Simulation summary

ScCoGe [Pnma] by DFT (r2SCAN) (remark: without LO-TO splitting) → maximum zone-center phonon frequency (no LO-TO splitting) 296 cm-1
Mn3ZnGe2 [P6/mmm] by DFT (r2SCAN) (remark: doubtful) → formation energy from the elements 0.00 eV atom⁻¹
Sc2CrSi2 [C2/m] by DFT (r2SCAN) → formation energy from the elements -0.66 eV atom⁻¹
Pt3Cu8 [C2/m] by DFT (r2SCAN) → volume-normalised absorption cross-section of a small spherical particle in water over 400–700 nm 19 μm²/μm³, volume-normalised absorption cross-section of a small spherical particle in water over 700–1350 nm 4.3 μm²/μm³
VSbO2 [C2/m] by r2SCAN+U → G-modulus 54.6 GPa, Young's modulus (Y) 145 GPa, lateral contraction ratio ν 0.33, mass density 6.14 g cm⁻³, K 140 GPa, universal elastic anisotropy index 2.0
YInV2O8 [I-4m2] by DFT (r2SCAN) → static k value 14.1
NbMn2Ga5 [I4/mmm] by DFT (r2SCAN) → saturation magnetization 0.56 T, spin polarization P at the Fermi energy -5 %
NiZnGa [Amm2] by DFT (r2SCAN) → spectral position of the reflectivity minimum 400 nm, dip reflectance 39 %
NbSb2 [C2/m], electrons by r2SCAN with spin–orbit coupling (remark: The undoped crystal's own electrons and holes change the coefficient by 10 μV/K or more up to 10²⁰ per cm³ at 300 K, up to 10²⁰ at 600 K and up to 10²¹ at 900 K, and the second set's often at heavier doping and lower temperature too. Those values hang on the overlap, and on giving electrons and holes the same relaxation time. HSE06 gives these bands no gap) → 600 K Seebeck coefficient when doped to 1e+18 carriers per cubic centimeter -18 uV/K, 600 K Seebeck coefficient when doped to 1e+19 carriers per cubic centimeter -19 uV/K, 600 K Seebeck coefficient when doped to 1e+20 carriers per cubic centimeter -30 uV/K, 600 K Seebeck coefficient when doped to 1e+21 carriers per cubic centimeter -50 uV/K
ScMg2Pd2Zn2 [C2/m] by DFT (r2SCAN) → compression modulus 87 GPa
K2PbUO6 [Fm-3m] by DFT (r2SCAN) → valence-band separation E_v1 − E_v2 0.00 eV
Eu2Ir2GeC [Immm] by DFT (r2SCAN) → optical dielectric constant (real part, 633 nm) -2.7, Im(ε) at 633 nm 9.2